Simulation summary

Task: estimate the r2SCAN meta-GGA result for rhombohedral RbIrF₇ [R3].
Answer: average volume per atom 16.6 Å^3/atom

Task: estimate the r2SCAN meta-GGA result for kalistrontite (potassium strontium sulfate).
Answer: average volume per atom 13.8 Å^3/atom